Calculated properties

r2SCAN meta-GGA predicts that Rb2VPoSe2 (C2/m) has a mean spins within spheres (V) of 0.53 μB.